Calculated properties

Calculations on orthorhombic SnCd2Te3 (Pmn2_1, No. 31) with PBEsol yield an average electron effective mass of 0.37 m₀.
Calculations on LiCe2Ag3S6 (C2/m) with r2SCAN yield an average electron effective mass of 42.00 m₀.
With r2SCAN, we obtain for monoclinic EuGe(PO4)2 (C2/m, No. 12) an average electron effective mass of 0.60 m₀.
Calculations on C7H5Cl2NS (P21/c) with r2SCAN+rVV10 yield an average electron effective mass of 5.60 m₀.